r²SCAN+rVV10 predicts that thallium plutonium telluride (Tl5PuTe4) (C2/m) has an electron mass (at 22° from [10−1]) of 0.26 m_e, an electron mass (along b) of 0.29 m_e and an electron mass (at 18° from [101]) of 1.9 m_e. r²SCAN+rVV10 gives C10H26Cl2MgN6O8 (P-1) an electron mass (at 3° from [110]) of 2.2 m_e and an electron mass (at 6° from [1−10]) of 13 m_e. r²SCAN+rVV10 gives praseodymium samarium sulfide (PrSm3S6) (P21/m) an electron mass (along b) of 0.44 m_e, an electron mass (normal to the ab plane) of 0.91 m_e and an electron mass (along a) of 1.8 m_e. r²SCAN gives LiHg2IO6 (R-3) an electron mass (in the ab plane) of 0.29 m_e and an electron mass (along c) of 0.35 m_e. r²SCAN gives ordered Na0.5Li0.5O (P63/mmc) an electron mass (in the ab plane) of 0.91 m_e and an electron mass (along c) of 0.37 m_e. r²SCAN+U predicts that BiMnFeAmO6 (P21) has an electron mass (along b) of 1.2 m_e, an electron mass (at 24° from the normal to the bc plane) of 1.2 m_e and an electron mass (at 12° from [101]) of 2.8 m_e. r²SCAN gives silver copper fluoride (AgCu2F8) (I222) an electron mass (along c) of 3.0 m_e, an electron mass (along a) of 3.1 m_e and an electron mass (along b) of 10 m_e. r²SCAN+rVV10 predicts that barium zinc bismuth phosphide (Ba2ZnBiP) (P21/m) has an electron mass (along b) of 0.43 m_e, an electron mass (at 20° from the normal to the bc plane) of 0.53 m_e and an electron mass (at 20° from c) of 1.0 m_e. r²SCAN+U+rVV10 gives molybdenum pentafluoride (C2/c) an electron mass (along [101]) of 2.5 m_e, an electron mass (along b) of 21 m_e and an electron mass (at 19° from [10−1]) of 40 m_e. r²SCAN+rVV10 gives cesium gold hydride (Cs4AuH3) (Pmmm) an electron mass (along a) of 0.26 m_e, an electron mass (along c) of 0.60 m_e and an electron mass (along b) of 0.62 m_e. r²SCAN+U predicts that CsCrMoF6 (C2/c) has an electron mass (along a) of 9.1 m_e. r²SCAN gives CeY2PuO8 (Pmmm) an electron mass (along a) of 4.6 m_e and an electron mass (along c) of 5.9 m_e.